Q: What does DFT (PBEsol) give for delafossite copper(I) gallium oxide?
A: The volume of the conventional unit cell (hexagonal axes, Z = 3) is 131.3 Å³.